DFT results

Task: estimate the r2SCAN+rVV10 with HSE06 band edges result for Al on Sn's site in Ag2CdSnS4 [Pc] (in the growth that favours it most) (remark: further charges may be stable).
Answer: formation energy with the Fermi level at midgap 0.42 eV